Compound & Symmetry & System & Functional & Remark & Result \\
\hline
C$_{11}$H$_{9}$N$_{3}$O & P$\bar{1}$ & - & r2SCAN+rVV10 & - & mean net atomic charge of C from Bader analysis 0.37 e; mean net atomic charge of H from Bader analysis 0.12 e; mean net atomic charge of O from Bader analysis -1.23 e; mean net atomic charge of N from Bader analysis -1.30 e \\
wurtz-stannite Cu$_{2}$HgSiS$_{4}$ & - & Hg-site Co (Co$_\text{Hg}$), 1 out of 4 & PBEsol+DMFT & - & largest persistent d-electron local moment in the paramagnet 2.855 μ_B; max. d-shell μ$_{inst}$ 2.892 μ_B \\
BaSi4O9 & P321 & Cl on O's site, site 6g at 0.11 0.79 0.33, in the growth that favours it most & r2SCAN with HSE06 band edges & further charges may be stable & defect formation enthalpy with the Fermi energy at midgap 2.47 eV \\
Be$_{2}$GeSiAs$_{4}$ & I$\bar{4}$ & - & r2SCAN with spin–orbit coupling & The undoped crystal's own electrons and holes change the coefficient by 10 μV/K or more up to 10¹⁸ per cm³ at 900 K, and the second set's often at heavier doping and lower temperature too. Those values hang on the gap, and on giving electrons and holes the same relaxation time. r2SCAN usually makes a gap too narrow. HSE06 gives these bands a gap of 1.15 eV & ratio of a-axis electrical conductivity to relaxation time at 600 K without doping 0.0019 ×10¹⁸ per Ω m s; ratio of a-axis electrical conductivity to relaxation time at 900 K without doping 0.045 ×10¹⁸ per Ω m s; undoped conductivity σ along lattice vector c divided by scattering time τ at 600 K 0.0015 ×10¹⁸ per Ω m s; undoped conductivity σ along lattice vector c divided by scattering time τ at 900 K 0.036 ×10¹⁸ per Ω m s \\
half-Heusler ErPtBi & - & (001) biaxial strain, ε$_{∥}$ = +2%, ε$_{⊥}$ = 0 & DFT-r2SCAN & - & total magnetic moment per atom 0.97 μ_B/atom \\
Gd$_{3}$PuB$_{24}$ & P4/mmm & - & DFT-r2SCAN & - & first-neighbor distance r(B–B) 1.63 angstrom; shortest Gd–B bond length 2.99 angstrom; shortest Pu–B bond length 3.02 angstrom \\
ZrSeCl & Pmmn & - & r2SCAN+rVV10 & - & principal EFG component V$_{zz}$ at the Cl site -9.44 ×10²¹ V/m²; asymmetry parameter of the electric field gradient at Cl 0.03; unsigned quadrupole coupling constant (QCC) of Cl 18.6 MHz; highest ν$_{NQR}$(Cl) 9.33 MHz \\
Sn$_{4}$SeS$_{3}$Te$_{4}$ & Cm & sheared by +3.6% between the [010] and [100] axes & HSE06+D3(BJ) & - & near-Fermi-level density of states (DOS, window half-width ≈ 0.4 eV) 0.098 states/eV per atom \\
HfMnIr$_{2}$Co$_{2}$Al$_{2}$ & P$\bar{4}$m2 & neutral Co-on-Hf antisite defect (Co$_\text{Hf}$), periodic cell with 32 atoms & PBEsol+DMFT & - & largest persistent d-electron local moment in the paramagnet 3.621 μ_B; max. d-shell μ$_{inst}$ 3.776 μ_B \\
BaInAl & I4/mmm & - & DFT-r2SCAN & - & min. optical phonon freq. at Γ (imag. as negative) 48.20 cm^-1 \\
Cu5Sn & Cmmm & at 12 GPa & DFT-r2SCAN & - & a-axis lattice constant 3.740 angstrom; length of lattice vector b 10.56 angstrom; unit-cell parameter c 3.724 angstrom; ρ$_{calc}$ 9.856 g/cc; average nearest-neighbor distance ⟨d$_{NN}$⟩ 2.508 angstrom; min. Sn–1NN distance 2.611 angstrom \\
Ta$_{8}$Al$_{2}$SiGe & P422 & - & DFT-HSE06 & - & longitudinal wave velocity of the polycrystalline aggregate 5.327 km s⁻¹; polycrystalline transverse sound velocity 3.072 km s⁻¹; Debye characteristic temperature from elastic data 397.6 K \\
Mg4P6N12S & I-43m & Si on N's site, in the growth that favours it most & r2SCAN with HSE06 band edges & - & defect formation enthalpy with the Fermi energy at midgap 6.03 eV \\
RbScAs$_{2}$O$_{7}$ & P2$_{1}$/c & - & r2SCAN shifted to the HSE06 gap & - & principal refractive index at 589 nm (12° from a) 1.68; n$_{b}$(589 nm) 1.69; index of refraction at 589 nm for light polarized 29° from the c-axis 1.71 \\
beta-BaHfP$_{2}$O$_{8}$ & - & - & DFT-PBEsol & - & E$_{form}$ -2.98 eV per atom \\
C$_{6}$H$_{7}$ClO$_{4}$S & P2$_{1}$2$_{1}$2$_{1}$ & - & r2SCAN+rVV10 & - & energy above the hull (EAH) 290 meV/atom; E$_{coh}$ 4.54 eV per atom; ρ$_{calc}$ 1.82 g/cc \\